orthorhombic FeOCl (space group Pmmn, orthorhombic)
functional: HSEsol
unit cell volume (Z = 2): 102.3 Å³

NbPt3 (space group Pm-3m)
functional: r2SCAN-L
conventional cell volume (Z = 1): 63.98 Å³

tetragonal Cd2SiO4 (space group I4/mmm, tetragonal)
functional: MACE-MPA-0 (machine-learned potential)
conventional cell volume: 151.9 Å³
number of formula units Z: 2

orthorhombic MgGa2SiAs4 (space group Fmm2, orthorhombic)
functional: r²SCAN
unit cell volume (Z = 4): 739.3 Å³
volume per atom: 23.10 Å³

tetragonal LaZnSi (space group P4/nmm, tetragonal)
functional: HISS
volume of the unit cell: 138.9 Å³
number of formula units Z: 2
volume per atom: 23.15 Å³

tetragonal NdGaSb2 (space group I-42d, tetragonal)
functional: HSE06
cell volume V: 849.6 Å³
number of atoms in the cell: 32

SrAu5Zn (space group I-4m2)
functional: GGA-PBEsol
cell volume V: 270.0 Å³
number of atoms in the cell: 14

Ta3Sn (space group Pm-3n)
functional: PET-OMat-S (machine-learned potential)
unit-cell volume: 150.7 Å³
number of atoms in the cell: 8
volume per atom: 18.84 Å³

cubic In4Sb3N (space group P-43m, cubic)
functional: GGA-PBEsol
unit-cell volume: 230.1 Å³
number of atoms in the cell: 8

tetragonal Ca4HgO5 (space group I4/m, tetragonal)
functional: SevenNet-0 (machine-learned potential)
cell volume: 287.0 Å³
number of atoms in the cell: 20

hexagonal AlBN2 (space group P-6m2, hexagonal)
functional: PBE+D3
cell volume V: 54.38 Å³
number of atoms in the cell: 4
volume per atom: 13.60 Å³

rhombohedral LiLaNI (space group R3m, rhombohedral)
functional: AM05
volume of the conventional unit cell (hexagonal axes): 287.3 Å³
number of formula units Z: 3
volume per atom: 23.94 Å³

monoclinic Bi8O8TeS3 (space group C2/m, monoclinic)
functional: r²SCAN
volume of the unit cell (40 atoms): 745.6 Å³
volume per atom: 18.64 Å³

tetragonal HfTiSn4Al6 (space group I-42m, tetragonal)
functional: r2SCAN+D3(BJ)-ATM
volume of the unit cell: 467.7 Å³
number of formula units Z: 2

tetragonal AlPtNiZn (space group I-4m2, tetragonal)
functional: r²SCAN
volume of the conventional unit cell (Z = 2): 104.2 Å³

monoclinic Ta2Mo2AsP3 (space group Cm, monoclinic)
functional: PET-OMat-S (machine-learned potential)
unit cell volume: 251.5 Å³
number of formula units Z: 2
volume per atom: 15.72 Å³

trigonal BeCdSeTe (space group P3m1, trigonal)
functional: GGA-PBEsol
unit-cell volume: 99.92 Å³
number of atoms in the cell: 4
volume per atom: 24.98 Å³

monoclinic Rb3ThPu2Se6 (space group C2/m, monoclinic)
functional: r2SCAN+rVV10
cell volume: 774.2 Å³
number of formula units Z: 2
volume per atom: 32.26 Å³

LuScO3 (space group P3m1)
functional: MACE-MPA-0 (machine-learned potential)
unit-cell volume: 59.98 Å³
number of atoms in the cell: 5

monoclinic Zr3CoZn (space group C2/m, monoclinic)
functional: r²SCAN
unit cell volume: 381.8 Å³
number of formula units Z: 4

tetragonal InAl2As2Sb (space group I-4m2, tetragonal)
functional: r²SCAN
volume of the unit cell (Z = 2): 321.4 Å³

trigonal Sr3MgFe2O9 (space group P3m1, trigonal)
functional: PET-OMat-S (machine-learned potential)
conventional cell volume (Z = 1): 180.5 Å³

triclinic Os9O10 (space group P-1, triclinic)
functional: MACE-MPA-0 (machine-learned potential)
volume of the unit cell: 225.9 Å³
number of formula units Z: 1

orthorhombic Mg5Pt3 (space group Cmmm, orthorhombic)
functional: r²SCAN
unit cell volume: 262.9 Å³
number of atoms in the cell: 16